Calculated properties

| crystal | symmetry | method | result |
|---|---|---|---|
| Bi3(TeO6)(BO3) | P6_3 | r2SCANh | cell volume V (28 atoms) 391.4 Å³; volume per atom 13.98 Å³ |
| ZrZnAlIn | Pmmm | HSE06 hybrid DFT | cell volume V 73.78 Å³; number of formula units Z 1; volume per atom 18.45 Å³ |
| Sr6CdZr(BO3)6 | R-3 | r2SCAN meta-GGA | cell volume V (hexagonal axes) 1211 Å³; number of formula units Z 3; volume per atom 12.61 Å³ |
| scheelite-type CaMoO4 | I4_1/a | r2SCAN meta-GGA | cell volume V 312.4 Å³; number of formula units Z 4 |
| PbZrN2 | R-3m | BEEF-vdW | cell volume V (hexagonal axes) 182.4 Å³; number of formula units Z 3 |
| Sr2CaLaNi8 | R3m | SevenNet-0 (machine-learned potential) | cell volume V (hexagonal axes, 36 atoms) 593.5 Å³ |
| SiO2 | I-4 | r2SCAN meta-GGA | cell volume V 670.2 Å³; number of atoms in the cell 30 |
| MgNbFeNi | F-43m | r2SCAN meta-GGA | cell volume V 218.0 Å³; number of atoms in the cell 16; volume per atom 13.62 Å³ |
| La2FeSn | Pnma | GGA-PBEsol | cell volume V (Z = 4) 424.2 Å³ |
| Cs2ZnCl2F2 | Pnma | r2SCAN+rVV10 | cell volume V (Z = 4) 717.9 Å³; volume per atom 25.64 Å³ |
| SrRuO4F | C2/m | HSE06 hybrid DFT | cell volume V 549.6 Å³; number of formula units Z 4 |
| Y8Al7VO24 | P-1 | r2SCAN0 | cell volume V 406.0 Å³; number of atoms in the cell 40 |